Simulation summary

Formula & Symmetry & Method & Remark & Result \\
\hline
silver orthoarsenate & P-43n, #218 & r²SCAN & - & total magnetic moment per formula unit 0.00 μB \\
lead sulphate & I-42m, #121 & r2SCANh & - & magnetic moment 0.00 μB per formula unit \\
LiSr$_8$In$_{14}$SbSe$_{16}$S$_{16}$ & Pm, #6 & HSEsol & - & net moment m per formula unit 0.00 μ_B \\
TiAu$_3$ & Pm-3m, #221 & r²SCAN & another spin order may be lower & magnetic moment 1.96 μB per formula unit \\
CoPd & R-3m & PBE & - & magnetic moment per formula unit 2.20 μB \\
GaTeBr$_3$Cl$_4$ & Cm, #8 & r2SCAN+D4 & - & net moment per formula unit 0.00 μB \\
Ba$_2$HfTiO$_6$ & Fm-3m, #225 & r²SCAN & - & net moment m per formula unit 0.00 μ_B \\
Cs$_2$NiF$_5$ & P4/mmm, #123 & r2SCAN+rVV10 & - & magnetic moment 0.00 μB/formula unit \\
Ac2CuGaO6 & P4/mmm & r²SCAN & - & magnetic moment 0.00 μB/formula unit \\
barium magnesium tantalate & P-3m1, #164 & r2SCANh & - & total magnetic moment 0.00 μB/formula unit \\
BNI & P21/c & rev-vdW-DF2 & - & magnetic moment 0.00 μB per formula unit \\
Sc$_3$BC$_3$ & C2/m, #12 & r²SCAN & - & total magnetic moment 0.00 μB/formula unit \\
Sr$_8$As$_3$P$_2$ & Cmmm, #65 & r2SCAN+rVV10 & - & magnetic moment 0.88 μB/formula unit \\
Sr$_2$FeIr$_2$ & Immm, #71 & r²SCAN & - & net moment m per formula unit 0.37 μ_B \\
Mn$_4$SiO$_4$(TeO$_3$)Cl$_2$ & P2$_1$/m, #11 & r2SCAN+U+rVV10 & - & total spin moment per formula unit 0.00 μB \\
Fe3B & Pnma & HSE06 & - & net moment per formula unit 7.59 μB \\
HfMn3Ga8 & P3m1 & r²SCAN & another spin order may be lower & magnetic moment 11.21 μB per formula unit \\
MnAgAl$_2$ & P4/mmm, #123 & OFR2 & other calculations of this phase find no net moment & total magnetic moment 2.45 μB per formula unit \\
LiMgGe & P-62m, #189 & PBE & - & total spin moment per formula unit 0.00 μB \\
Fe2TiO5 & Cmcm & r²SCAN & - & total spin moment 0.00 μB per formula unit \\
Y$_4$Zr$_3$O$_{12}$ & P-1, #2 & r2SCAN+rVV10 & - & total spin moment 0.00 μB/formula unit \\
Zn2Te3O8 & C2/c & r²SCAN & - & magnetic moment per formula unit 0.00 μB \\
La$_2$ThO$_5$ & R-3m, #166 & r²SCAN & - & magnetic moment 0.00 μB per formula unit \\
As$_8$S$_3$ & R-3m, #166 & r2SCAN+rVV10 & - & total magnetic moment per formula unit 0.00 μB \\
MgBeSi$_2$P$_4$ & I-4, #82 & r²SCAN & - & magnetic moment 0.00 μB per formula unit \\
CaPtGa & Pnma, #62 & r²SCAN & - & magnetic moment 0.00 μB/formula unit \\
CaPm$_4$S$_4$ & P3m1, #156 & r2SCAN+rVV10 & 4f moments left out & magnetic moment per formula unit 0.02 μB \\
Ra$_2$Mn$_2$OSe$_2$F$_2$ & I4/mmm, #139 & r²SCAN & - & total spin moment 0.00 μB/formula unit \\
MnAg & Pm-3m, #221 & PBE & not the ground state & total magnetic moment per formula unit 4.17 μB \\
Heusler Co$_2$MnGa & - & WC & - & magnetic moment 4.06 μB per formula unit \\
W$_3$Mo & Pm-3n, #223 & r2SCAN+rVV10 & - & total spin moment 0.00 μB/formula unit \\
FeCoAl$_2$ & P4/mmm, #123 & PBEsol & - & net moment 0.51 μB/formula unit \\